Computed values

* NaYVWO$_{6}$ [P2$_{1}$]: r2SCAN+U ρ 6.43 g/cm3